Computed values

MS2 predicts that MnPd6In (P4/mmm) has a formation energy from the elements of -0.39 eV per atom.
DFT-r2SCAN gives tetragonal Fe₂CrAl (P4mm, tetragonal) a 3d-projected local density of states at the Fermi level per eV per iron atom of 0.38, a 3d-projected local density of states at the Fermi level per eV per chromium atom of 0.67 and a 3p-projected local density of states at the Fermi level per eV per aluminum atom of 0.066.
r2SCAN+D3(BJ) predicts that monoclinic SnZr₃S₈ (C2/m, monoclinic) has a V/N of 22.9 Å³ per atom.
DFT-HSE06 gives orthorhombic Al₃NPAs (Imm2, orthorhombic) ((001)-plane biaxial strain: -1%) a theoretical lowest direct bandgap of 1.062 eV.
DFT-r2SCAN gives monoclinic Ca₂AlVO₆ (P2₁/c, monoclinic) a volumetric mass density of 4.12 g/cm³, an energy relative to competing phases of 45 meV atom⁻¹ and a cohesive energy (E_coh) of 6.06 eV per atom.
r2SCAN+rVV10 predicts that monoclinic C₇H₄AgBrO₃ (P2₁/c, monoclinic) has a bulk modulus B of 20 GPa.
DFT-r2SCAN predicts that CaGa2O4 (P21/c) has a constant-volume specific heat (Cv, 298 K) of 0.544 J g⁻¹ K⁻¹.
LAK gives tetragonal Ni₆AlTe₂ (I4mm, tetragonal) (under uniaxial strain of +3% in the [001] direction) an average DOS within approximately ±0.2 eV of the Fermi level of 0.571 states/eV per atom.
r2SCAN+rVV10 predicts that GaP (100) (F-43m) grown on BiInO₃ (100) (Pna2₁) has a shortest film–substrate distance of 1.63 Å.
DFT-r2SCAN gives orthorhombic Ti₄Pd₃Cu₄ (Immm, orthorhombic) an ωp of 3.60 eV, a root mean square (RMS) electron velocity on the Fermi surface of 3.30 ×10⁵ m/s, a ρ0λ product of 13.4 ×10⁻¹⁶ Ω m², a smallest intraband plasma frequency of 1.04 eV, a max. plasma freq. of 4.59 eV and a ρλ product along the best axis of 8.15 ×10⁻¹⁶ Ω m².
DFT-r2SCAN predicts that tetragonal Ba₂In₃GaAl₄ (P-4m2, tetragonal) has an imaginary part of the interband dielectric function at 0.5 eV of 34, an imaginary part of the interband dielectric function at 0.75 eV of 28, an imaginary part of the interband dielectric function at 1 eV of 19, an imaginary part of the interband dielectric function at 1.25 eV of 20, an imaginary part of the interband dielectric function at 1.5 eV of 25 and an imaginary part of the interband dielectric function at 2 eV of 29.
r2SCAN+rVV10 gives hexagonal MoTeS (P6₃mc, hexagonal) an energy separation between the two highest valence bands of 0.06 eV.